Calculated properties

When strontium cadmium oxide (SrCd3O4) (#221) is calculated with HSE, the cell volume per atom is 14.0 Å3/atom.